ordered Cd0.75Hg0.25S0.5Te0.5 [R3m, no. 160]
functional: r²SCAN+rVV10
heat of formation: -0.5 eV atom⁻¹

Co2 Ir1 [Cm, no. 8]
functional: r²SCAN
incompressibility: 261 GPa

Co1 Mo1 O6 Sr2 [P-1, no. 2]
functional: r²SCAN+U
energy separation to the next valence band of the same spin: 0.02 eV

LaCO [C2/m], O vacancy
functional: DD-RSH-CAM
(+2/+1) double donor level above the valence band: 3.67 eV
(+2/+1) double donor level below the conduction band: 1.84 eV
(+1/0) donor level above the valence band: 4.39 eV
(+1/0) donor level below the conduction band: 1.13 eV